La₂ThO₄Te (P4/mmm, No. 123)
functional: r2SCAN+rVV10
volume of the unit cell: 152.9 Å³
number of formula units Z: 1
volume per atom: 19.11 Å³

Eu(OH)Cl (P63mc)
functional: PBE
volume of the unit cell: 147.8 Å³
number of formula units Z: 2
volume per atom: 18.47 Å³

CsKLi₂S₂ (P4mm, No. 99)
functional: PBEsol
volume of the unit cell: 141.5 Å³
number of formula units Z: 1

BaLuO₆Br (P312, No. 149)
functional: LDA
volume of the unit cell: 135.0 Å³
number of formula units Z: 1

AlBNP (P6̄m2, No. 187)
functional: MACE-MPA-0+D3(BJ) (machine-learned potential)
remark: doubtful: it relaxed to a cell whose proportions differ from the given one's by over 8%
volume of the unit cell: 54.75 Å³
number of atoms in the cell: 4

AuAlS₂ (R3̄m, No. 166)
functional: MACE-MPA-0 (machine-learned potential)
volume of the unit cell (hexagonal axes, 12 atoms): 238.8 Å³

cadmium indium sulfide (I4̄, No. 82)
functional: r2SCAN+rVV10
volume of the unit cell: 356.9 Å³
number of atoms in the cell: 14

Zr₂TiSnO₈ (I4̄m2, No. 119)
functional: SevenNet-0 (machine-learned potential)
volume of the unit cell: 317.5 Å³
number of atoms in the cell: 24

NbSnO₄ (P2₁3, No. 198)
functional: r2SCAN+rVV10
volume of the unit cell (Z = 4): 342.2 Å³

NbNI (Pmmn, No. 59)
functional: r2SCAN+D3
volume of the unit cell (6 atoms): 131.9 Å³

tungsten (Im3̄m, No. 229)
functional: spline MEAM (force field)
volume of the unit cell: 32.41 Å³
number of atoms in the cell: 2

L12 ZrIr₃ (Pm3̄m, No. 221)
functional: LDA
volume of the unit cell: 59.70 Å³
number of atoms in the cell: 4